Computed values

We ran HSE06 on CdMgLi2Sb2 (P-4m2) and found that its calculated smallest direct gap is 1.618 eV.